r2SCAN with HSE06 band edges predicts that a Mg_Al center in Zn2AlO2N [Cmc21, No. 36] (remark: further charges may be stable) has a number of unpaired spins in charge state 0 of 1 and a number of unpaired spins in charge state -1 of 0.00.